Simulation summary

CaCu$_{3}$Ga$_{2}$ (space group Cmcm)
functional: r²SCAN
free-carrier plasma frequency: 4.22 eV
rms band velocity at the Fermi level: 5.72 ×10⁵ m/s
λ × ρ$_{0}$: 17.1 ×10⁻¹⁶ Ω m²
minimum plasma frequency: 4.02 eV
maximum Drude plasma frequency: 4.59 eV
ρ × λ (best axis): 15.4 ×10⁻¹⁶ Ω m²